chalcopyrite beryllium silicon nitride (I-42d), electron carriers; HSE06 + spin-orbit coupling; peak τ-scaled power factor σS²/τ at 300 K 6.8 ×10¹⁰ W/(m K² s); peak τ-scaled power factor σS²/τ at 600 K 21 ×10¹⁰ W/(m K² s); peak τ-scaled power factor σS²/τ at 900 K 40 ×10¹⁰ W/(m K² s)